Simulation summary

At the Boltzmann equation in r2SCAN, with Mg's mass set to 137.3 level, orthorhombic MgZr$_{2}$O$_{5}$ (#63) (temperature: 300, mass of: Mg, mass: 137.3) shows a wave-like tunneling fraction of the lattice thermal conductivity at room temperature from the Boltzmann transport equation in r2SCAN with the mass of one element altered of 6.66 %, a four-phonon contribution to the total scattering rate of heat-carrying phonons at room temperature with one element's mass modified (BTE, r2SCAN) of 9.2 %, a Λ$_{50}$ at room temperature (phonon BTE, r2SCAN, mass of one element changed) of 61.0 nm, an a-axis lattice thermal conductivity κ$_{lat}$ at room temperature with mass substitution on one element (r2SCAN, phonon BTE) of 7.22 W/(m K), a κ$_{L}$ along b at room temperature (r2SCAN, phonon BTE, modified mass for one element) of 5.88 W/(m K) and a κ$_{L}$ along c at room temperature (r2SCAN BTE, mass of one atomic species changed) of 6.31 W/(m K). According to Boltzmann equation in r2SCAN, with Na's mass set to 6.9, tetragonal NaZn$_{2}$GaTe$_{4}$ (#121) (temperature: 300, mass of: Na, mass: 6.9) has a wave-like tunneling fraction of the lattice thermal conductivity at room temperature from the Boltzmann transport equation in r2SCAN with the mass of one element altered of 3.76 %, a four-phonon contribution to the total scattering rate of heat-carrying phonons at room temperature with one element's mass modified (BTE, r2SCAN) of 16.6 %, a Λ$_{50}$ at room temperature (phonon BTE, r2SCAN, mass of one element changed) of 29.5 nm, an a-axis lattice thermal conductivity κ$_{lat}$ at room temperature with mass substitution on one element (r2SCAN, phonon BTE) of 2.28 W/(m K), a κ$_{L}$ along b at room temperature (r2SCAN, phonon BTE, modified mass for one element) of 2.28 W/(m K) and a κ$_{L}$ along c at room temperature (r2SCAN BTE, mass of one atomic species changed) of 2.06 W/(m K). According to Boltzmann equation in r2SCAN+rVV10, with Se's mass set to 32.1, HgZnSeS (R3m) (temperature: 300, mass of: Se, mass: 32.1) has a wave-like tunneling fraction of the lattice thermal conductivity at room temperature from the Boltzmann transport equation in r2SCAN with the mass of one element altered of 5.34 %, a four-phonon contribution to the total scattering rate of heat-carrying phonons at room temperature with one element's mass modified (BTE, r2SCAN) of 36.0 %, a Λ$_{50}$ at room temperature (phonon BTE, r2SCAN, mass of one element changed) of 9.7 nm, an a-axis lattice thermal conductivity κ$_{lat}$ at room temperature with mass substitution on one element (r2SCAN, phonon BTE) of 2.12 W/(m K), a κ$_{L}$ along b at room temperature (r2SCAN, phonon BTE, modified mass for one element) of 2.12 W/(m K) and a κ$_{L}$ along c at room temperature (r2SCAN BTE, mass of one atomic species changed) of 0.99 W/(m K). At the Boltzmann equation in r2SCAN, with Ca's mass set to 87.6 level, Ca2Hf7O16 (R-3) (temperature: 300, mass of: Ca, mass: 87.6) shows a wave-like tunneling fraction of the lattice thermal conductivity at room temperature from the Boltzmann transport equation in r2SCAN with the mass of one element altered of 14.07 %, a four-phonon contribution to the total scattering rate of heat-carrying phonons at room temperature with one element's mass modified (BTE, r2SCAN) of 5.3 %, a Λ$_{50}$ at room temperature (phonon BTE, r2SCAN, mass of one element changed) of 37.9 nm, an a-axis lattice thermal conductivity κ$_{lat}$ at room temperature with mass substitution on one element (r2SCAN, phonon BTE) of 4.63 W/(m K), a κ$_{L}$ along b at room temperature (r2SCAN, phonon BTE, modified mass for one element) of 4.63 W/(m K) and a κ$_{L}$ along c at room temperature (r2SCAN BTE, mass of one atomic species changed) of 4.69 W/(m K).